Simulation summary

Task: estimate the r2SCAN+rVV10 result for the (101) surface of Mg3Rh2Cu2CdSb4 [Pm].
Answer: E_surf 0.78 J/m²

Task: estimate the DFT (r2SCAN) result for the (010) surface of Sr2V3O9 [Cc].
Answer: E_surf 0.75 J/m²

Q: What does DFT (r2SCAN) give for the (0001) face of In₄PdRh₃ [R3̄m] (terminated by a half layer of Pd over In)?
A: The E_surf is 1.12 J/m².

Task: estimate the r2SCAN+U result for the (121) surface of Mg3VO4 [P2/c] (ending in Mg3VO4 over Mg3VO4).
Answer: E_surf 1.17 J/m²

Task: estimate the DFT (r2SCAN) result for the (1 1̄ 0) face of BiNbO₆Ti [P1].
Answer: E_surf 0.81 J/m²

Task: estimate the DFT (r2SCAN) result for the (100) surface of LiAgSO4 [I-4] (12.7 Å film).
Answer: E_surf 0.37 J/m²

Q: What does mBEEF give for the (110) surface of Ba2MgBi2 [Cmc21] (19.2 Å film) (remark: doubtful: it includes the strain energy of another functional's geometry)?
A: The E_surf is 0.62 J/m².

Q: What does DFT (r2SCAN) give for the (0001) face of InS₂Tl-III?
A: The E_surf is 0.18 J/m².